Calculated properties

Sc4FePd3 in P4/mmm
functional: r2SCAN
formation energy relative to the convex hull: 54 meV/atom
cohesive energy of the solid: 4.80 eV per atom
DOS at EF: 0.70 per eV per atom
bare Sommerfeld coefficient: 13.28 mJ/(mol K²)
density: 6.59 g/cm^3

Sc3Al4 in Immm
functional: r2SCAN
formation energy relative to the convex hull: 35 meV/atom
cohesive energy of the solid: 4.24 eV per atom
DOS at EF: 0.51 per eV per atom
bare Sommerfeld coefficient: 8.47 mJ/(mol K²)
density: 2.99 g/cm^3

V2MoCo9 in R3m
functional: r2SCAN
formation energy relative to the convex hull: 81 meV/atom
cohesive energy of the solid: 4.77 eV per atom
DOS at EF: 0.64 per eV per atom
bare Sommerfeld coefficient: 18.0 mJ/(mol K²)
density: 9.18 g/cm^3

NiRuGe4 in I4/mcm
functional: r2SCAN
formation energy relative to the convex hull: 136 meV/atom
cohesive energy of the solid: 4.50 eV per atom
DOS at EF: 0.37 per eV per atom
bare Sommerfeld coefficient: 5.22 mJ/(mol K²)
density: 8.30 g/cm^3

Y3Sc3In2 in Pmmm
functional: r2SCAN
formation energy relative to the convex hull: 45 meV/atom
cohesive energy of the solid: 3.99 eV per atom
DOS at EF: 0.78 per eV per atom
bare Sommerfeld coefficient: 14.80 mJ/(mol K²)
density: 5.02 g/cm^3

Ca2Ni3AlSi4 in P-4m2
functional: r2SCAN
formation energy relative to the convex hull: 26 meV/atom
cohesive energy of the solid: 4.64 eV per atom
DOS at EF: 0.40 per eV per atom
bare Sommerfeld coefficient: 9.5 mJ/(mol K²)
density: 4.21 g/cm^3

Y4AlTeSe2 in P2/m
functional: r2SCAN+rVV10
formation energy relative to the convex hull: 78 meV/atom
cohesive energy of the solid: 5.13 eV per atom
DOS at EF: 0.38 per eV per atom
bare Sommerfeld coefficient: 7.20 mJ/(mol K²)
density: 5.34 g/cm^3
ΔEf with SOC: -1.498 eV per atom

Pd3PtIn4 in R-3m
functional: r2SCAN
formation energy relative to the convex hull: 42 meV/atom
cohesive energy of the solid: 4.00 eV per atom
DOS at EF: 0.32 per eV per atom
bare Sommerfeld coefficient: 6.00 mJ/(mol K²)
density: 11.55 g/cm^3
ΔEf with SOC: -0.541 eV per atom

KHf2S4 in P2/m
functional: r2SCAN+rVV10
formation energy relative to the convex hull: 0.0 meV/atom
cohesive energy of the solid: 5.62 eV per atom
DOS at EF: 0.31 per eV per atom
bare Sommerfeld coefficient: 5.11 mJ/(mol K²)
density: 5.07 g/cm^3
ΔEf with SOC: -1.813 eV per atom

La5Si3O in I4/mcm
functional: r2SCAN
formation energy relative to the convex hull: 18 meV/atom
cohesive energy of the solid: 5.31 eV per atom
DOS at EF: 0.68 per eV per atom
bare Sommerfeld coefficient: 14.49 mJ/(mol K²)
density: 5.61 g/cm^3

Ba3LaBi2O9 in P-3m1
functional: r2SCAN
formation energy relative to the convex hull: 49 meV/atom
cohesive energy of the solid: 5.03 eV per atom
DOS at EF: 0.13 per eV per atom
bare Sommerfeld coefficient: 4.8 mJ/(mol K²)
density: 7.18 g/cm^3
ΔEf with SOC: -2.288 eV per atom

Sc4Pd5In in P4/mmm
functional: r2SCAN
formation energy relative to the convex hull: 40 meV/atom
cohesive energy of the solid: 4.76 eV per atom
DOS at EF: 0.55 per eV per atom
bare Sommerfeld coefficient: 12.9 mJ/(mol K²)
density: 7.72 g/cm^3

Mg2PtGa in P6_3/mmc
functional: r2SCAN
formation energy relative to the convex hull: 0.0 meV/atom
cohesive energy of the solid: 3.69 eV per atom
DOS at EF: 0.26 per eV per atom
bare Sommerfeld coefficient: 2.48 mJ/(mol K²)
density: 7.35 g/cm^3
ΔEf with SOC: -0.699 eV per atom

Nb2Te in C2/m
functional: r2SCAN
formation energy relative to the convex hull: 19 meV/atom
cohesive energy of the solid: 5.37 eV per atom
DOS at EF: 0.51 per eV per atom
bare Sommerfeld coefficient: 3.57 mJ/(mol K²)
density: 8.28 g/cm^3
ΔEf with SOC: -0.323 eV per atom

ZrNi3 in R-3m
functional: r2SCAN
formation energy relative to the convex hull: 0.0 meV/atom
cohesive energy of the solid: 5.35 eV per atom
DOS at EF: 0.29 per eV per atom
bare Sommerfeld coefficient: 2.76 mJ/(mol K²)
density: 8.66 g/cm^3
expt.: ZrNi3 (P63/mmc): density = 8.3 g/cm³

Ba2MgPt4Ga3 in P-4m2
functional: r2SCAN
formation energy relative to the convex hull: 53 meV/atom
cohesive energy of the solid: 4.57 eV per atom
DOS at EF: 0.47 per eV per atom
bare Sommerfeld coefficient: 11.0 mJ/(mol K²)
density: 10.04 g/cm^3
ΔEf with SOC: -0.833 eV per atom